When orthorhombic SrSn(010) grown on hexagonal Nb2AlC(0001) is calculated with r2SCAN+rVV10, the work of separation is 1.83 J/m², the shortest distance across is 2.75 Å and the contact potential is -2.70 eV.